First-principles data

| Formula | Space group | Theory | Result |
|---|---|---|---|
| Ba2GeBi2 | C2/m | DFT-PBEsol | unit-cell volume 715.4 Å³; number of formula units Z 4 |
| Pd5AgS | P4/mmm | DFT-r2SCAN | unit cell volume 108.4 Å³; number of atoms in the cell 7 |
| Co3V3O8 | Imm2 | DFT-r2SCAN | unit cell volume 290.9 Å³; number of atoms in the cell 28 |
| BaCu2S2 | I4/mmm | DFT-r2SCAN | unit cell volume 191.1 Å³; number of formula units Z 2; volume per atom 19.11 Å³ |
| In2AlGaN4 | Pm | DFT (LDA) | cell volume V 101.8 Å³; number of formula units Z 1 |
| ScSeCl | P3m1 | rev-vdW-DF2 | volume of the conventional unit cell 74.01 Å³; number of formula units Z 1; volume per atom 24.67 Å³ |
| GaSH | P-6m2 | DFT-r2SCAN | cell volume V 36.00 Å³; number of formula units Z 1 |
| BaCuGe | P63/mmc | DFT-r2SCAN | conventional cell volume (Z = 2) 155.9 Å³; volume per atom 25.98 Å³ |